First-principles data

formula	space group	method	result
Al$_{3}$TaW$_{3}$N$_{8}$	P6$_{3}$/mmc	r²SCAN	net magnetic moment μ 0.00 μB per atom
Bi3SbSTe5	R3m	vdW-DF	hole eff. mass (directional harmonic avg.) 0.873 m₀